{"formula": "Co3AlO6", "sg": "R3, No. 146", "xc": "DD-r²SCANH", "excess of the least direct gap over the band gap by DD-r2SCANH [eV]": 0.08}
{"formula": "Cd2GaF7", "sg": "P21/c", "xc": "DD-r²SCANH with spin-orbit coupling", "excess of the least direct gap over the band gap by DD-r2SCANH [eV]": 0.02}